With PET-OMat-S (machine-learned potential), we obtain for Ti2Mo2Pt in I4/mmm a conventional cell volume of 157.7 Å³ and a number of atoms in the cell of 10. With mBEEF, we obtain for Al2 Cd2 Ga1 in P2/m, No. 10 a cell volume (5 atoms) of 97.31 Å³. Calculations on Be1 Mg1 P4 Si2 in I-42m, No. 121 with r2SCAN+rVV10 yield a unit-cell volume of 295.8 Å³ and a number of formula units Z of 2. Calculations on Co2 Ge1 O7 W1 in Cm, No. 8 with PET-OMat-S (machine-learned potential) yield a unit cell volume of 290.2 Å³ and a number of formula units Z of 2. With vdW-DF-cx, we obtain for WMoN2 in P3m1 a conventional cell volume (4 atoms) of 46.37 Å³. With PET-OMat-S (machine-learned potential), we obtain for As3 Bi1 La6 Sb2 in C2, No. 5 a cell volume (24 atoms) of 783.3 Å³ and a volume per atom of 32.64 Å³. Calculations on Al3 Cu1 Ru1 in I4mm, No. 107 with r2SCAN-L yield a unit-cell volume (10 atoms) of 135.8 Å³. With DFT (PBE), we obtain for ferroelectric LiNbO3 in R3c a volume of the conventional unit cell (hexagonal axes) of 326.9 Å³ and a number of atoms in the cell of 30. With HSE06 hybrid DFT, we obtain for alpha-BeCl2 in Ibam a cell volume of 350.2 Å³ and a number of formula units Z of 4. Calculations on Al1 Hf1 Mn8 Zr2 in P3m1, No. 156 with r2SCAN meta-GGA yield a cell volume of 187.6 Å³, a number of formula units Z of 1 and a volume per atom of 15.63 Å³. Calculations on cubic antiperovskite Sr3BiN with r2SCAN+rVV10 yield a unit cell volume (5 atoms) of 140.7 Å³ and a volume per atom of 28.14 Å³. With PET-MAD-S 1.6+D3(BJ) (machine-learned potential), we obtain for Bi3 Sb1 Te6 in Pm, No. 6 a volume of the conventional unit cell (10 atoms) of 345.1 Å³. With r2SCAN+rVV10, we obtain for BaSe2S in P-421m a unit cell volume of 219.9 Å³ and a number of formula units Z of 2. With r2SCAN meta-GGA, we obtain for Ge1 Pt1 U1 in P-62m, No. 189 (remark: doubtful) a cell volume (9 atoms) of 182.3 Å³. With r2SCAN meta-GGA, we obtain for As1 Ga2 O6 P1 in R3m, No. 160 a conventional cell volume (hexagonal axes) of 373.8 Å³ and a number of formula units Z of 3. Calculations on ordered Mg0.5Cd0.5Se0.5Te0.25S0.25 in P1, No. 1 with r2SCAN+D4 yield a unit cell volume (8 atoms) of 222.7 Å³. Calculations on Se2 Tl1 Y1 in R-3m, No. 166 with HSEsol yield a volume of the conventional unit cell (hexagonal axes, Z = 3) of 336.1 Å³. Calculations on Au5 Pd1 Sr6 in Cmmm, No. 65 with r2SCAN meta-GGA yield a unit cell volume of 652.8 Å³, a number of formula units Z of 2 and a volume per atom of 27.20 Å³. With r2SCAN meta-GGA, we obtain for Nb2 Pd1 Sc1 in Pmma, No. 51 a volume of the conventional unit cell (Z = 8) of 574.4 Å³ and a volume per atom of 17.95 Å³. Calculations on Al4 Mo3 Rh1 in Cmmm, No. 65 with BEEF-vdW yield a unit-cell volume of 240.0 Å³ and a number of atoms in the cell of 16. Calculations on Ga2 Ge2 K1 N2 Th2 in P-3m1, No. 164 with r2SCAN+rVV10 yield a unit cell volume of 410.8 Å³ and a number of formula units Z of 2. Calculations on Ag1 K3 Na2 Te3 in Amm2, No. 38 with DFT (PBEsol) yield a unit cell volume (Z = 2) of 555.3 Å³. Calculations on zinc-blende cadmium(II) telluride in F-43m, No. 216 with PET-OMAD-S+D3(BJ) (machine-learned potential) yield a unit cell volume (8 atoms) of 263.7 Å³. With r2SCAN meta-GGA, we obtain for tin(II) oxide in P213, No. 198 a unit cell volume (Z = 4) of 145.7 Å³. With DFT-LDA, we obtain for Ag2 Ca1 Pb2 Sc1 in P-3m1, No. 164 a unit cell volume of 135.9 Å³ and a number of formula units Z of 1. With r2SCAN+U, we obtain for Co3 Mn7 O16 in Pm, No. 6 a unit cell volume (26 atoms) of 265.7 Å³ and a volume per atom of 10.22 Å³. Calculations on Ge3 Ir4 Si1 Zr4 in Pm, No. 6 with SevenNet-0 (machine-learned potential) yield a conventional cell volume of 203.6 Å³ and a number of formula units Z of 1. With SevenNet-l3i5 (machine-learned potential), we obtain for Al1 O6 Rb6 Tl1 in Cm, No. 8 a unit-cell volume of 622.7 Å³, a number of formula units Z of 2 and a volume per atom of 22.24 Å³. With r2SCAN meta-GGA, we obtain for Co2 Cu1 Ge3 in P21, No. 4 a unit cell volume (24 atoms) of 311.5 Å³. With r2SCAN+rVV10, we obtain for Ca1 Rh1 Sn1 in P4/nmm, No. 129 a unit cell volume of 137.3 Å³ and a number of formula units Z of 2. Calculations on As3 Bi1 Ir4 S4 in R3, No. 146 with HSE06 hybrid DFT yield a cell volume V (hexagonal axes) of 610.6 Å³ and a number of formula units Z of 3. With r2SCAN meta-GGA, we obtain for Cu2 Na2 Te4 Zr1 in C2/m, No. 12 a unit cell volume (Z = 2) of 465.2 Å³.